First-principles data

- MgCrHf2N4 [I-4m2]: DFT (PBEsol) isochoric thermal pressure coefficient γV at room temperature calculated with PBEsol 5.12 MPa/K
- DyTl3 [Pm-3m]: DFT (PBEsol) isochoric thermal pressure coefficient γV at room temperature calculated with PBEsol 3.50 MPa/K, isentropic temperature-pressure coefficient (PBEsol, 300 K) 11.0 K/GPa
- SrCd2Si2 [I4/mmm]: DFT (PBEsol) isochoric thermal pressure coefficient γV at room temperature calculated with PBEsol 3.13 MPa/K
- HfMoSb4 [Cm]: DFT (PBEsol) isochoric thermal pressure coefficient γV at room temperature calculated with PBEsol 2.60 MPa/K, absolute value of the mean linear thermal expansion coefficient at room temperature (PBEsol) 8.8 ppm/K